Computed values

Task: estimate the r2SCAN result for Ba3Pd4Zn4 (I-43m).
Answer: energy above hull 46 meV/atom, cohesive energy 3.10 eV/atom, states at Fermi level 0.62 per eV per atom, unenhanced Sommerfeld coefficient 15.9 mJ/(mol K²) and density 7.10 g/cm³

Task: estimate the r2SCAN result for Zr7Rh2Pt2 (Imm2).
Answer: energy above hull 77 meV/atom, cohesive energy 6.34 eV/atom, states at Fermi level 0.89 per eV per atom, unenhanced Sommerfeld coefficient 23.1 mJ/(mol K²), density 9.04 g/cm³ and formation energy with spin-orbit coupling -0.693 eV/atom

Q: What does PBEsol+DMFT give for the (110) surface of RhCo (I41/amd) (5.1 Å film)?
A: The electronic heat capacity coefficient γ is 46.30 mJ/(mol K²).

Task: estimate the PBEsol+DMFT result for Ti3Ru (Fm-3m).
Answer: electronic heat capacity coefficient γ 23.248 mJ/(mol K²)